DFT results

Task: estimate the DFT-r2SCAN result for PdSnS (P213) (at 300 K).
Answer: median free path (heat carriers) 150 nm, median speed (heat carriers) 2.3 km/s and median lifetime (heat carriers) 62 ps

Q: What does DFT-r2SCAN give for hexagonal La3MnFeS7 (P6_3) (at 300 K)?
A: The median free path (heat carriers) is 46 nm, the median speed (heat carriers) is 2.3 km/s and the median lifetime (heat carriers) is 14 ps.

Task: estimate the r2SCAN+U result for monoclinic SrFe3(P2O7)2 (P2_1/c) (at 600 K).
Answer: median free path (heat carriers) 11 nm, median speed (heat carriers) 3.1 km/s and median lifetime (heat carriers) 3.3 ps

Q: What does DFT-r2SCAN give for tetragonal SrRhGe3 (I4mm) (at 600 K)?
A: The median free path (heat carriers) is 6.7 nm, the median speed (heat carriers) is 2.1 km/s and the median lifetime (heat carriers) is 3.0 ps.

Task: estimate the DFT-r2SCAN result for monoclinic CuCrHfS4 (Cm) (at 300 K).
Answer: median free path (heat carriers) 84 nm, median speed (heat carriers) 2.6 km/s and median lifetime (heat carriers) 29 ps

Task: estimate the r2SCAN+U result for Mg30MnFeO32 (Pmmm) (at 600 K).
Answer: median free path (heat carriers) 74 nm, median speed (heat carriers) 6.1 km/s and median lifetime (heat carriers) 13 ps

Q: What does DFT-r2SCAN give for monoclinic TiSn(PO4)2 (P2_1/m) (at 300 K)?
A: The median free path (heat carriers) is 16 nm, the median speed (heat carriers) is 2.4 km/s and the median lifetime (heat carriers) is 5.9 ps.

Q: What does r2SCAN+rVV10 give for NdSBr (P21/c) (at 600 K)?
A: The median free path (heat carriers) is 4.9 nm, the median speed (heat carriers) is 1.7 km/s and the median lifetime (heat carriers) is 3.1 ps.